Calculated properties

## MnPd6Pt [Fm-3m]
r²SCAN results
electric field gradient (EFG) V_zz at manganese nuclei: 0.00 ×10²¹ V/m²
electric field gradient (EFG) V_zz at palladium nuclei: 2.64 ×10²¹ V/m²
EFG asymmetry parameter η at the Pd site: 0.00
Pd quadrupolar coupling constant C_Q (absolute value): 42.2 MHz
highest nuclear quadrupole resonance frequency of palladium: 12.6 MHz
electric field gradient (EFG) V_zz at platinum nuclei: 0.00 ×10²¹ V/m²

## Bi1 Br2 Sb1 Sr4 [P2_1/m, #11], 2 + 2 superlattice
PET-OMat-S (machine-learned potential) results
K_0: 21 GPa

## Cu3 S4 Sb1 [Pmn2_1, #31], magnesium-for-copper substitution, site 4b at 0.25 0.33 0.5, in the growth that favours it most
r2SCAN with HSE06 band edges results
remark: further charges may be stable
formation energy for E_F in the middle of the band gap: 0.61 eV

## Ag1 La2 Mn1 N1 [P4/mmm, #123]
r²SCAN results
ε_2^inter(0.5 eV): 30
ε_2^inter(0.75 eV): 39
ε_2^inter(1 eV): 30
ε_2^inter(1.25 eV): 16
ε_2^inter(1.5 eV): 13
ε_2^inter(2 eV): 14

## Mg1 O4 Ti2 [P1, #1]
HSE06 results
maximum absolute site-projected moment within Ti spheres: 0.71 μB

## Mo13 P9 Sc1 [P-6m2, #187]
r²SCAN results
orbital-resolved DOS at E_F for Sc 3d (eV⁻¹ per Sc atom): 0.24
orbital-resolved DOS at E_F for Mo 4d (eV⁻¹ per Mo atom): 0.68
orbital-resolved DOS at E_F for P 3p (eV⁻¹ per P atom): 0.075

## Al1 Mo4 V5 [P4/mmm, #123]
r²SCAN results
ε_2^inter(0.5 eV): 141
ε_2^inter(0.75 eV): 93
ε_2^inter(1 eV): 61
ε_2^inter(1.25 eV): 49
ε_2^inter(1.5 eV): 39
ε_2^inter(2 eV): 27

## Ag8 Cu1 [Immm, #71]
r²SCAN results
g(E_F): 0.26 per eV per atom

## Th2Ni17-type Lu2Co17
r²SCAN results
⟨q_Bader⟩(Lu): 1.65 e
⟨q_Bader⟩(Co): -0.19 e

## Al4 Sr3 Zn1 [Pmmn, #59]
r²SCAN results
C_abs/V of a small sphere in water (400–700 nm): 16 μm²/μm³
C_abs/V of a small sphere in water (700–1350 nm): 4.6 μm²/μm³

## Cl8 H5 N6 O2 P5 [P-1, #2]
r2SCAN+rVV10 results
E above hull: 48 meV/atom
cohesive energy per atom: 3.71 eV/atom
D_calc: 2.03 g/cm^3

## Ag8ZnAl2 [C2/m]
r²SCAN results
Al quadrupolar coupling constant C_Q (absolute value): 2.11 MHz
highest nuclear quadrupole resonance frequency of aluminum: 0.633 MHz